Simulation summary

| Crystal | Symmetry | Method | Result |
|---|---|---|---|
| CdTl₄I₆ | #128 | vdW-DF2 | conventional cell volume 948.6 Å³; number of formula units Z 2 |
| Co₃Rh | #187 | PBE | conventional cell volume 47.65 Å³; number of atoms in the cell 4; volume per atom 11.91 Å³ |
| Al₄Ru₆SiGe | #12 | SevenNet-0 (machine-learned potential) | conventional cell volume 321.2 Å³; number of atoms in the cell 24 |
| Sn₂K₃CsCl₈ | #1 | r²SCAN+rVV10 | conventional cell volume 422.0 Å³; number of atoms in the cell 14 |
| ScCu₁₆La₁₅O₄₈ | #146 | r²SCAN+U | conventional cell volume (hexagonal axes, 240 atoms) 2758 Å³ |
| scandium dodecaboride | #225 | PBEsol | conventional cell volume (52 atoms) 400.3 Å³ |
| α-Ti₃C₂Si | - | PET-MAD-S 1.6 (machine-learned potential) | conventional cell volume (12 atoms) 145.0 Å³; volume per atom 12.08 Å³ |
| K3Lu3Se4S2 | C2/m | r²SCAN+D3(BJ) | conventional cell volume (24 atoms) 638.4 Å³; volume per atom 26.60 Å³ |
| FeNb₃ | #11 | r2SCAN | conventional cell volume 132.4 Å³; number of formula units Z 2 |
| CrNi5Cu2 | I4/mmm | MACE-MPA-0 (machine-learned potential) | conventional cell volume 180.8 Å³; number of formula units Z 2 |
| hexagonal Mn₅Si₃ | #193 | r2SCAN | conventional cell volume 202.4 Å³; number of atoms in the cell 16; volume per atom 12.65 Å³ |
| AlLaS₃ | #221 | PBEsol | conventional cell volume 98.73 Å³; number of formula units Z 1 |
| Cs4Au2PAs | Amm2 | optB88-vdW | conventional cell volume 584.8 Å³; number of atoms in the cell 16; volume per atom 36.55 Å³ |
| Hg₃O | #152 | r²SCAN+D4 | conventional cell volume (Z = 3) 245.9 Å³ |
| chromium disilicide | #181 | WC | conventional cell volume 105.3 Å³; number of atoms in the cell 9; volume per atom 11.70 Å³ |
| InPd₈Sr₃ | #160 | r2SCAN | conventional cell volume (hexagonal axes, Z = 3) 703.1 Å³ |
| Na2AcYS4 | P2/m | r2SCAN | conventional cell volume (8 atoms) 200.8 Å³ |
| 3C-elemental silver | - | SCC-DFTB (tight binding) | conventional cell volume (4 atoms) 77.04 Å³ |
| In₈W | #139 | HSEsol | conventional cell volume (18 atoms) 406.3 Å³; volume per atom 22.57 Å³ |
| Ni₂₉Ca₁₀H₃₄ | #123 | r2SCAN | conventional cell volume (Z = 1) 668.0 Å³ |
| BiBaCs | #129 | PBEsol | conventional cell volume 315.7 Å³; number of atoms in the cell 6; volume per atom 52.62 Å³ |
| Zr₃CN | #148 | PBE | conventional cell volume (hexagonal axes, 30 atoms) 452.0 Å³ |
| Pt₂Fe₃ | #123 | SevenNet-l3i5 (machine-learned potential) | conventional cell volume (Z = 2) 135.1 Å³ |
| SnAlV₆ | #200 | r2SCAN | conventional cell volume 120.6 Å³; number of atoms in the cell 8 |